Simulation summary

We ran r2SCAN+rVV10 on SiS₂F₁₂ [R3̄] and found that its unit-cell volume (hexagonal axes) is 616.0 Å³ and its number of formula units Z is 3.